Computed values

r2SCAN run on trigonal CaAu₂ZnAl₂ (space group P3̄m1) finished: shortest Au–Al distance = 2.53 Å, shortest Zn–Al distance = 2.83 Å, shortest Ca–Au distance = 3.26 Å
r2SCAN run on cubic CePt₄In (space group F4̄3m), (1 1 1) surface, terminated by half a plane of Ce over 3 Pt and, on the other side, terminated by half a plane of Ce over Pt finished: average surface energy = 1.43 J/m², average tensile surface stress (τ11 + τ22)/2 = 0.8 N/m
LDA run on YScO3 (space group Imma) finished: calculated electronic band gap = 3.6 eV; vs observed: YScO3 (amorphous): band gap 6.0 eV (film)
r2SCAN run on monoclinic BiCuGe₂S₆ (space group C2/c) finished: conduction-band effective mass = 0.50 m0
r2SCAN run on monoclinic GeO₂ (space group C2/m), (0 0 1) surface, 15.1 Å film finished: surface energy = 0.7 J/m²
r2SCAN+rVV10 run on monoclinic CeYb₃S₆ (space group P2₁/m) finished: cell volume per atom = 23 A^3/atom
r2SCAN run on Pt3Si (space group P21/m) finished: mean atoms-in-molecules (AIM) charge on Pt = -0.52 e, mean atoms-in-molecules (AIM) charge on Si = 1.56 e
PET-OMat-S (machine-learned potential) run on Ga3Sc2In2N7 (space group I4/mmm) finished: G_VRH = 108.9 GPa, VRH Young's modulus = 270.5 GPa, C11 = 334.1 GPa, C12 = 47.35 GPa, C13 = 132.9 GPa, C33 = 284.3 GPa
r2SCAN run on LaCeMn2Sb2O2 (space group P4mm) finished: VB effective density of states at 300 K = 2.4e+20 per cm³, separation of the two highest valence bands in the VBM spin channel = 0.42 eV, splitting between the highest spin-up and highest spin-down valence states = 0.45 eV
HSE06 run on Mn2In2O7 (space group Fd-3m) finished: size of the largest magnetic moment inside any manganese atomic sphere = 2.69 μ_B
r2SCAN run on CaAg3Zn2 (space group P63/mmc) finished: Zn quadrupolar coupling magnitude = 12.5 MHz, highest zero-field quadrupole resonance frequency of the Zn nuclei = 3.74 MHz
r2SCAN+rVV10 run on rhombohedral Cs₂AuH₂ (space group R3̄m) finished: formation energy per atom = -0.2 eV atom⁻¹
r2SCAN+rVV10 run on triclinic Fe(C₃H₆O)₂(SCN)₂ (space group P1̄) finished: phonon free energy Fph(50 K) = 194 meV per atom, phonon free energy Fph(100 K) = 192 meV per atom, phonon free energy Fph(200 K) = 184 meV per atom, phonon free energy Fph(298 K) = 171 meV per atom, phonon free energy Fph(600 K) = 108 meV per atom, phonon free energy Fph(1000 K) = -13 meV per atom
r2SCAN run on β-AgAlO₂ finished: average LO phonon energy = 51 meV
r2SCAN+rVV10 with HSE06 band edges run on BaCaMgAsP (space group Cmc21), Tb on Ca's site, in the growth that favours it most (remark: further charges may be stable) finished: defect formation energy at mid-gap = 0.05 eV
WC run on A15 V3Pt (space group Pm-3n) finished: electronic DOS in a window of about ±0.4 eV centered on the Fermi energy = 1.257 states/eV per atom